DFT results

## CdIn<sub>4</sub>I<sub>6</sub> (P4/mnc)
r2SCAN+rVV10 shifted to the HSE06 gap results
static refractive index n(0): 2.75
high-frequency relative permittivity: 7.56
589 nm refractive index: 3.20
long-wavelength birefringence: 0.046
birefringence at 589 nm: 0.176
direct-transition absorption onset at α = 1 × 10⁴ cm⁻¹: 2.17 eV

## Re<sub>2</sub>C (P6<sub>3</sub>/mmc)
r2SCAN results
imaginary dielectric function ε<sub>2</sub> (interband only) at 3 eV: 20
imaginary dielectric function ε<sub>2</sub> (interband only) at 5 eV: 19

## C18H12MnN2O4 (P-1)
HSE06 results
calculated minimum direct band gap: 2.62 eV

## 1T-vanadium diselenide
r2SCAN+rVV10 results
unscreened Drude plasma energy: 1.60 eV
minimum principal-axis bare plasma energy ħω_p,min: 0.43 eV
energy of the lowest-lying plasmon: 6.99 eV
solar absorptance of an opaque sample: 57 %
daylight transmission at 10 nm thickness: 38 %
width of the hyperbolic frequency range: 0.00 eV

## AgScO<sub>2</sub>(01-12)/TaON(11-1) junction
r2SCAN+rVV10 with HSE06 band edges results
E<sub>v</sub>(AgScO<sub>2</sub>) - E<sub>v</sub>(TaON): -0.157 eV
E<sub>c</sub>(AgScO<sub>2</sub>) - E<sub>c</sub>(TaON): 0.288 eV

## VRhSb (F-43m), neutral V vacancy, 24-atom cell, from the pure elements
AM05 results
remark: doubtful: it includes the strain energy of another functional's geometry
E<sub>form</sub>: -0.16 eV

## ZnGa2Te2S2 (P1)
r2SCAN and r2SCAN+rVV10 results
remark: signs depend on the cell's orientation
lattice contribution to the linear electro-optic coefficient r<sub>52</sub>: 0.41 pm/V
lattice contribution to the linear electro-optic coefficient r<sub>63</sub>: 0.26 pm/V
lattice contribution to the linear electro-optic coefficient r<sub>41</sub>: 0.58 pm/V
lattice contribution to the linear electro-optic coefficient r<sub>43</sub>: 0.58 pm/V
lattice contribution to the linear electro-optic coefficient r<sub>32</sub>: 0.26 pm/V
lattice contribution to the linear electro-optic coefficient r<sub>22</sub>: 0.49 pm/V

## EuGaTeO6 (P312)
r2SCAN results
distance between the nearest tellurium and oxygen atoms: 1.93 Å
distance between the nearest gallium and oxygen atoms: 1.98 Å
distance between the nearest europium and oxygen atoms: 2.36 Å

## Zr<sub>2</sub>TaRu<sub>5</sub>Si<sub>2</sub> (P4/mbm)
r2SCAN results
imaginary dielectric function ε<sub>2</sub> (interband only) at 3 eV: 25
imaginary dielectric function ε<sub>2</sub> (interband only) at 5 eV: 16

## BaSiTeO<sub>6</sub> (P312)
r2SCAN results
n(Ba 5p) per atom summed over filled states: 5.9
centroid of the occupied Ba 5p PDOS (E<sub>VBM</sub> = 0): -9.62 eV
n(Si 3p) per atom summed over filled states: 0.9
centroid of the occupied Si 3p PDOS (E<sub>VBM</sub> = 0): -4.19 eV
n(Te 5s) per atom summed over filled states: 0.8
centroid of the occupied Te 5s PDOS (E<sub>VBM</sub> = 0): -9.13 eV

## orthorhombic PbPtO₂ (No. 74)
r2SCAN shifted to the HSE06 gap + SOC results
real part of the refractive index for E ∥ a at 589 nm: 3.04
n<sub>b</sub>(589 nm): 3.53
index of refraction for c-polarized light (589 nm): 3.64

## YMg<sub>3</sub>Cu<sub>8</sub> (R3m)
r2SCAN results
unscreened Drude plasma energy: 4.40 eV
minimum principal-axis bare plasma energy ħω_p,min: 3.93 eV
energy of the lowest-lying plasmon: 11.98 eV
plasmonic quality factor −ε<sub>1</sub>/ε<sub>2</sub> at 633 nm: 1.1
solar absorptance of an opaque sample: 26 %
daylight transmission at 10 nm thickness: 36 %

## TbPO4 (I41/amd)
r2SCAN results
m<sub>n</sub>* parallel to the (001) plane: 1.5 m_0
electron effective mass along [001]: 2.0 m_0

## Pd<sub>7</sub>AlP<sub>2</sub>Te<sub>2</sub> (I4/mmm)
r2SCAN results
L* (CIELAB colour): 87
a* value: -3
CIELAB b* (+ yellow, − blue): 5
colour coordinate C* (CIELAB): 5

## Zr<sub>2</sub>Sn<sub>3</sub>S<sub>3</sub>Se<sub>7</sub> (Cm), atomically thin sheet, 2-layer stack
BEEF-vdW results
remark: doubtful
E<sub>vac</sub> − E<sub>CBM</sub>: 6.18 eV

## In3AlGa2N3Sb3 (P31m)
PBEsol results
K<sub>0</sub>: 71 GPa